Simulation summary

[r2SCAN] Ba2PdCuAl4 intermetallic in #38: bulk elastic modulus = 52 GPa